Crystal, Space group, Method, Result
YIn2GaO6, R3, PBE, unit-cell volume (hexagonal axes) 379.6 Å³; number of formula units Z 3; volume per atom 12.65 Å³
Ca2Zn5Al2, "P4/mmm, No. 123", LDA, unit cell volume 159.0 Å³; number of formula units Z 1; volume per atom 17.66 Å³